Compound & Symmetry & System & Functional & Remark & Result \\
\hline
ZnCd3S2Te2 & Fmm2 & - & PBEsol & - & lowest optical phonon frequency at Γ (imaginary shown as negative) 44.35 cm^-1 \\
Na$_{2}$LaTlI$_{6}$ & R3 & at 1 GPa & PBEsol & - & lowest optical phonon frequency at Γ (imaginary shown as negative) 22.46 cm^-1; average high-frequency dielectric constant 4.470; mean long-wavelength refractive index 2.114; Δn (n$_{e}$ − n$_{o}$) 0.003 \\
Ta$_{3}$Cu & P4/mmm & - & SOGGA & - & lowest optical phonon frequency at Γ (imaginary shown as negative) 114.0 cm^-1 \\
Ca$_{3}$Ag$_{2}$Al & P4/mmm & - & HSE06 & - & lowest optical phonon frequency at Γ (imaginary shown as negative) 59.02 cm^-1 \\
Ba4AsP11 & P1 & - & HSE06 & - & lowest optical phonon frequency at Γ (imaginary shown as negative) 54.54 cm^-1 \\
ScAgZnAl & F$\bar{4}$3m & +2% biaxial strain in the (001) plane & HSE06 & - & lowest optical phonon frequency at Γ (imaginary shown as negative) 117.5 cm^-1 \\
TiIrPtAu & Pmmm & - & HSE06 & - & lowest optical phonon frequency at Γ (imaginary shown as negative) 63.98 cm^-1 \\
B6AsP3Sb2 & P1 & - & PBEsol & - & lowest optical phonon frequency at Γ (imaginary shown as negative) 126.4 cm^-1 \\
Zr$_{3}$Co$_{4}$Ge$_{4}$ & Immm & -1.6% biaxial strain in the (001) plane & PET-OMat-S (machine-learned potential) & - & lowest optical phonon frequency at Γ (imaginary shown as negative) 81.41 cm^-1 \\
BaBi$_{2}$ & P2$_{1}$/m & - & PBEsol & - & lowest optical phonon frequency at Γ (imaginary shown as negative) 30.13 cm^-1 \\
LaAuSn & P63mc & - & r2SCAN & - & lowest optical phonon frequency at Γ (imaginary shown as negative) 50.36 cm^-1 \\
In$_{2}$PAs & R3m & +2% biaxial strain in the (0001) plane & PBEsol & - & lowest optical phonon frequency at Γ (imaginary shown as negative) 36.98 cm^-1 \\
Tl2ZrF6 & P-3m1 & +3% biaxial strain in the (0001) plane & PBEsol & - & lowest optical phonon frequency at Γ (imaginary shown as negative) -41.00 cm^-1; average high-frequency dielectric constant 2.998; mean long-wavelength refractive index 1.732; Δn (n$_{e}$ − n$_{o}$) -0.042 \\
Fr$_{2}$KH$_{3}$ & I4/mmm & - & r2SCAN & - & lowest optical phonon frequency at Γ (imaginary shown as negative) 25.65 cm^-1; average high-frequency dielectric constant 3.055; mean long-wavelength refractive index 1.748; Δn (n$_{e}$ − n$_{o}$) -0.018 \\
Rb$_{2}$KZrOF$_{5}$ & I4mm & - & PBEsol & - & lowest optical phonon frequency at Γ (imaginary shown as negative) -72.56 cm^-1; average high-frequency dielectric constant 2.272; mean long-wavelength refractive index 1.507; Δn (n$_{e}$ − n$_{o}$) 0.050 \\
Y$_{3}$GaSe$_{2}$ & Immm & +1% biaxial strain in the (001) plane & r2SCAN & - & lowest optical phonon frequency at Γ (imaginary shown as negative) 94.96 cm^-1 \\
Au$_{2}$Ga$_{2}$P$_{2}$SbAs & P2 & - & HSE06 & - & lowest optical phonon frequency at Γ (imaginary shown as negative) 42.65 cm^-1 \\
AgAl$_{3}$As$_{2}$Te$_{2}$ & P$\bar{4}$m2 & - & PBEsol & - & lowest optical phonon frequency at Γ (imaginary shown as negative) 31.49 cm^-1 \\
K2CaTa2O7 & I4/mmm & - & PBEsol & - & lowest optical phonon frequency at Γ (imaginary shown as negative) -97.61 cm^-1; average high-frequency dielectric constant 4.175; mean long-wavelength refractive index 2.043; Δn (n$_{e}$ − n$_{o}$) -0.129 \\
RuCo$_{2}$NiSi$_{2}$ & P3m1 & - & LDA & - & lowest optical phonon frequency at Γ (imaginary shown as negative) 154.5 cm^-1 \\
BaMnAs & P4/nmm & - & r²SCAN+D3(BJ) & doubtful: it relaxed to a cell whose proportions differ from the given one's by over 8% & lowest optical phonon frequency at Γ (imaginary shown as negative) 58.27 cm^-1 \\
MgGa2Se4 & R-3m & - & vdW-DF3-opt2 & - & lowest optical phonon frequency at Γ (imaginary shown as negative) 35.04 cm^-1 \\
Al$_{5}$As$_{4}$Sb & I$\bar{4}$m2 & - & PET-OMat-S (machine-learned potential) & - & lowest optical phonon frequency at Γ (imaginary shown as negative) 59.49 cm^-1; lattice thermal conductivity (κ$_{xx}$ + κ$_{yy}$ + κ$_{zz}$)/3 at 300 K 34.16 W/(m·K); lattice thermal conductivity κ$_{⊥}$ (normal to c) at 300 K 40.77 W/(m·K); mean κ$_{lat}$ of the monoisotopic crystal at T = 300 K 34.41 W/(m·K) \\
VCo$_{3}$Al$_{2}$ & P4/mmm & -1.2% uniaxial strain along [001] & PBEsol & - & lowest optical phonon frequency at Γ (imaginary shown as negative) 154.2 cm^-1 \\
Ag$_{3}$Ga$_{3}$S$_{3}$Te$_{2}$Se & P31m & - & r²SCAN+D3(BJ) & - & lowest optical phonon frequency at Γ (imaginary shown as negative) -39.34 cm^-1 \\
NaH$_{4}$WNS$_{4}$ & I$\bar{4}$ & - & rVV10 & - & lowest optical phonon frequency at Γ (imaginary shown as negative) -72.10 cm^-1 \\
WPd$_{2}$ & Immm & +3% biaxial strain in the (001) plane, other dimensions held & HSEsol & - & lowest optical phonon frequency at Γ (imaginary shown as negative) 102.6 cm^-1 \\
Cr$_{2}$Mn & Cmcm & -1.6% biaxial strain in the (010) plane & PBEsol & - & lowest optical phonon frequency at Γ (imaginary shown as negative) 139.2 cm^-1 \\
Ga5N3As2 & R3m & -2% biaxial strain in the (10-10) plane & PBEsol & - & lowest optical phonon frequency at Γ (imaginary shown as negative) 37.74 cm^-1 \\
CoInO$_{4}$ & P2$_{1}$/c & on the lattice of IrInO4 & PBEsol & - & lowest optical phonon frequency at Γ (imaginary shown as negative) 59.43 cm^-1 \\
Ni$_{2}$CuMg$_{3}$ & P$\bar{3}$m1 & - & HSE06 & - & lowest optical phonon frequency at Γ (imaginary shown as negative) 104.6 cm^-1 \\
InGa$_{2}$BSb$_{3}$P & Cm & on the lattice of InGa2BAs3P & r2SCAN & - & lowest optical phonon frequency at Γ (imaginary shown as negative) -50.76 cm^-1 \\